First-principles data

According to HSE, orthorhombic KGaTe₂ (Fdd2) has a unit cell volume of 1186 Å³ and a number of formula units Z of 8.